Calculated properties

With r2SCAN, we obtain for NaSr2Ta5O10 (space group P21/m, no. 11) a magnetic moment per atom of 0.0 μB/atom.

With r2SCAN+rVV10, we obtain for Tl2ScNpSe4 (space group P2/m, no. 10) a magnetic moment per atom of 0.0 μB/atom.

Calculations on russellite Bi2WO6 with HSEsol yield a magnetic moment per atom of 0.0 μB/atom.

With r2SCAN, we obtain for VSO4 (space group Cmcm, no. 63) a magnetic moment per atom of 0.0 μB/atom.

Calculations on SrPdP (space group P63/mmc, no. 194) with r2SCAN yield a magnetic moment per atom of 0.0 μB/atom.

With r2SCAN, we obtain for Eu2GeO4(CO3) (space group P-1, no. 2) a magnetic moment per atom of 1.1 μB/atom.

With r2SCAN+rVV10, we obtain for RuIrSe4 (space group P21/c, no. 14) a magnetic moment per atom of 0.0 μB/atom.

Calculations on a (10-10) film of Ca3MnGa3Ge2 (about 12 Å thick (on the ordered crystal's own axes), with Y for the outermost Ca) with HSE06 yield a magnetic moment per atom of 0.4 μB/atom.

With r2SCAN, we obtain for Na2U2O7 (space group C2/m, no. 12) a magnetic moment per atom of 0.0 μB/atom.

Calculations on Sc2Mo3Ni (space group R-3m, no. 166) with r2SCAN yield a magnetic moment per atom of 0.0 μB/atom.

With r2SCAN+rVV10, we obtain for C18H18Eu2N2O22 (space group P-1, no. 2) a magnetic moment per atom of 0.1 μB/atom.

With r2SCAN, we obtain for the (100) surface of Fe2PdAl2B2 (space group Cmmm) (7.2 Å film) a magnetic moment per atom of 0.5 μB/atom.

Calculations on Hg4NiF10 (space group C2/m, no. 12) with r2SCAN+U yield a magnetic moment per atom of 0.0 μB/atom.

Calculations on CoIn2 (space group P-1, no. 2) with r2SCAN yield a magnetic moment per atom of 0.2 μB/atom.

Calculations on double perovskite Ca2CrTaO6 with r2SCAN+U yield a magnetic moment per atom of 0.0 μB/atom.

Calculations on rosiaite-type NiSb2O6 (space group P-31m) with LDA yield a magnetic moment per atom of 0.2 μB/atom.

With HSEsol, we obtain for Cs8LaSm7Ge8Se32 (space group P1, no. 1) (remark: 4f moments left out) a magnetic moment per atom of 0.0 μB/atom.

Calculations on MnCuAu4 (space group P4/mmm, no. 123) with r2SCAN yield a magnetic moment per atom of 0.0 μB/atom.

Calculations on Fe2CuPt (space group P4/mmm, no. 123) with PBEsol yield a magnetic moment per atom of 1.5 μB/atom.

With r2SCAN+U, we obtain for FrPuF6 (space group R-3) a magnetic moment per atom of 0.4 μB/atom.

With r2SCAN, we obtain for LiYbNb2O6F (space group I-4m2, no. 119) a magnetic moment per atom of 0.0 μB/atom.

With r2SCAN+U+rVV10, we obtain for KCaCo2Cl8 (space group P-1, no. 2) a magnetic moment per atom of 0.6 μB/atom.

Calculations on Cr2MoFe (space group R-3m, no. 166) with LDA yield a magnetic moment per atom of 0.0 μB/atom.

With r2SCAN, we obtain for Mn2Pd3 (space group I4/mmm, no. 139) a magnetic moment per atom of 0.0 μB/atom.